DFT results

* tetragonal LaEuPd4P4 (P4/mmm): DFT (r2SCAN) unscreened plasma frequency 3.51 eV, root mean square (RMS) electron velocity on the Fermi surface 4.30 ×10⁵ m/s, ρ0λ product 18.1 ×10⁻¹⁶ Ω m², minimum unscreened plasma frequency 3.47 eV, max. plasma freq. 3.60 eV, best-axis ρλ 17.1 ×10⁻¹⁶ Ω m²
* rhombohedral Sc2FeZn3 (R-3m): DFT (r2SCAN) Zn-site Vzz -3.78 ×10²¹ V/m², ηQ(Zn) 0.41, absolute value of eQV_zz/h at the zinc nucleus 11.2 MHz, highest-frequency Zn NQR line 3.25 MHz
* orthorhombic GeBi2S2Te2 (Pmm2), 1 GPa: DFT (PBEsol) volume 28.4 Å3/atom
* YMn2Ga2C (P4/mmm): DFT (r2SCAN) mean ε2 over 800–2500 nm (interband only, no Drude term) 29
* Ga2V4O9 (C2/c): r2SCAN+U hydrostatic pressure coefficient of the energy gap -5.4 meV/GPa, calculated derivative of the band gap with respect to ln V 1.22 eV, calculated hydrostatic deformation potential of the lowest direct gap (dE/d ln V) 1.10 eV, log-log slope of magnetic moment versus volume 0.22, bulk modulus 226 GPa
* wurtzite CdO, free holes: r2SCAN + SOC (remark: The undoped crystal's own electrons and holes change the coefficient by 10 μV/K or more up to 10¹⁹ per cm³ at 300 K, up to 10²⁰ at 600 K and up to 10²⁰ at 900 K, and the second set's often at heavier doping and lower temperature too. Those values, of which some even have their sign reversed, hang on the gap, and on giving electrons and holes the same relaxation time. r2SCAN usually makes a gap too narrow. HSE06 gives these bands a gap of 1.10 eV) thermopower S with 1e+18 carriers/cm³ at 600 K -127 μV/K, thermopower S with 1e+19 carriers/cm³ at 600 K 7 μV/K, thermopower S with 1e+20 carriers/cm³ at 600 K 301 μV/K, thermopower S with 1e+21 carriers/cm³ at 600 K 150 μV/K
* YWN3 (Pm): DFT (r2SCAN) electron m* at 6° relative to the a–b plane normal 2.1 m₀, effective mass of electrons in the plane perpendicular to that direction 0.30 m₀
* MgRh2Ir (Cmmm): DFT (r2SCAN) Mg-site Vzz 1.31 ×10²¹ V/m², ηQ(Mg) 0.39, absolute value of eQV_zz/h at the magnesium nucleus 6.29 MHz, highest-frequency Mg NQR line 1.84 MHz, Rh-site Vzz 2.10 ×10²¹ V/m²
* P4/mmm MnIr (101)/P2_1/c La2Si2O7 (001) stack: r2SCAN+rVV10 shortest interatomic distance across the interface 1.97 Å, interface dipole barrier 1.48 eV
* monoclinic KHgAuS2 (P2/c): r2SCAN+rVV10 electron effective mass m* 0.74 m₀
* rhombohedral BaAuAl2 (R3m): DFT (r2SCAN) PDOS(EF) of barium 5d orbitals per eV per atom of Ba 0.85, PDOS(EF) of gold 5d orbitals per eV per atom of Au 0.098, PDOS(EF) of aluminum 3p orbitals per eV per atom of Al 0.57
* Ca2Sn2AsP (P4mm): DFT (r2SCAN) lattice parameter a 4.218 Å, c lattice constant 8.912 Å, ρ 4.434 g cm⁻³, mean nearest-neighbour distance 2.652 Å
* tetragonal CuNiIO6 (P4_2nm): DFT (r2SCAN) formation energy -0.59 eV/atom
* orthorhombic C12H12N4NiO4 (Fddd): r2SCAN+rVV10 electron effective mass m* 6.90 m₀
* tetragonal ZnBeSe2 (I-42d), mobile electrons: HSE06 + SOC max. power factor/τ (T = 300 K) 8.0 ×10¹⁰ W/(m K² s), max. power factor/τ (T = 600 K) 27 ×10¹⁰ W/(m K² s), max. power factor/τ (T = 900 K) 53 ×10¹⁰ W/(m K² s)
* monoclinic La6As5Te (C2/m): DFT (PBEsol) volume 29.2 Å3/atom
* tetragonal Y2FeZn (P4/mmm): r2SCAN + SOC magnetocrystalline anisotropy coefficient -0.60 MJ/m³, E_MCA -0.33 meV per magnetic atom, spin magnetization 0.22 T
* tetragonal TiCo2Cu (P4/mmm), neutral vacancy on the Co sublattice, 32-atom supercell: DFT (r2SCAN) (remark: doubtful) average outward displacement of the defect's nearest neighbors 0.009 Å, maximum host-atom displacement Δr_max 0.082 Å
* monoclinic La2MgPtO6 (P2_1/c), calculated at 300 K: DFT (r2SCAN) κL 5.0 W/mK, isotopically pure lattice thermal conductivity 5.1 W/mK, phonon thermal conductivity κph in grains of size 100 nm 3.2 W/mK, phonon thermal diffusivity Dph 1.9 mm²/s, isochoric volumetric heat capacity 2.64 MJ/(m³ K), heat-capacity-weighted phonon–phonon linewidth in per cent of frequency 2.2
* NbCoGa2 (P4/mmm): DFT (r2SCAN) net magnetic moment μ 0.00 μ_B/atom
* triclinic VP2O7 (P-1): r2SCAN+U shifted to the HSE06 gap RI (long-wavelength limit) 1.76, ε_inf 3.10, refractive index at a wavelength of 589 nm 1.83, birefringence in the long-wavelength limit 0.112, double refraction for 589 nm light 0.136, reciprocal dispersive power 11
* tetragonal AgMn2InSe4 (I-42m), calculated at 300 K: r2SCAN+rVV10 50% thermal conductivity accumulation frequency 25 cm-1, 90% thermal conductivity accumulation frequency 93 cm-1
* hexagonal Cs3B6H12Se4Br (P6_3mc): DFT (r2SCAN) root mean square atomic displacement (Se, ∥ c, 298 K) 0.147 Å, rms thermal displacement of Se atoms normal to the c axis at 298 K 0.154 Å, root mean square atomic displacement (Br, ∥ c, 298 K) 0.165 Å, rms thermal displacement of Br atoms normal to the c axis at 298 K 0.178 Å
* tetragonal ordered Cd0.5Zn0.5Te (I-42d): the study of doping limits (r2SCAN, against HSE06's band edges) depth of the n-type pinning level below the bottom of the conduction band -0.07 eV, p-type doping limit above the VBM -0.41 eV
* tetragonal BaPr2MnS5 (I4/mcm), calculated at 300 K: DFT (r2SCAN) median mean free path of heat carriers 14 nm, median phonon group velocity (heat-carrying modes) 2.3 km s⁻¹, median lifetime of heat-carrying phonons 5.9 ps
* orthorhombic RaRhF5 (Immm): DFT (r2SCAN) electron effective mass m* 0.79 m₀
* orthorhombic YAgS2 (Pnma): DFT (r2SCAN) a-axis hole effective mass 0.53 m₀, effective hole mass parallel to b 0.73 m₀, hole effective mass along c 1.9 m₀
* monoclinic Sc4Cr2In3C3 (C2/c): DFT (r2SCAN) Cr-site Vzz 3.51 ×10²¹ V/m², ηQ(Cr) 0.60, absolute value of eQV_zz/h at the chromium nucleus 12.7 MHz, highest-frequency Cr NQR line 6.75 MHz
* monoclinic Y2MgB4O10 (P2_1/c), interstitial H: DFT (r2SCAN) interstitial hydrogen binding energy -2.88 eV, volume change on inserting one H atom 2.0 Å³, total magnetic moment of the cell with one extra H atom relative to the pristine cell 1 μ_B
* CsCuInCl6 (C2): r2SCAN+rVV10 volume 30.7 Å3/atom
* Ti2NiB2 (P4/mbm): hybrid DFT (HSE06) N(E) within ~0.2 eV of EF 0.345 states/eV per atom
* Y3IrO6 (R-3), interstitial Y: r2SCAN with HSE06 band edges no-phonon line energy for electron trapping by the defect in charge state 0 2.36 eV, lattice reorganization energy λ (e⁻ capture, initial q = 0) 0.88 eV, average phonon energy for electron capture in charge state 0 58 meV, classical barrier height Eb for radiationless electron capture at defect charge 0 0.63 eV, PL band maximum ħω_max for radiative capture of a CBM electron in charge state 0 1.48 eV, emission FWHM at 300 K for electron capture in charge state 0 0.59 eV